First-principles data

Compound  Space group  Case  Theory  Result
Rb2Hg3S4  Ibam  S vacancy, in the growth that favours it most  r2SCAN+rVV10 with HSE06 band edges  formation energy in the +2 charge state with the Fermi level at the valence band maximum -1.38 eV; formation energy in the +1 charge state with the Fermi level at the valence band maximum -0.07 eV; formation energy in the 0 charge state with the Fermi level at the valence band maximum 0.55 eV
RbLaW2O8  C2/m  interstitial O, in the growth that favours it most  r2SCAN with HSE06 band edges  midgap formation energy 2.32 eV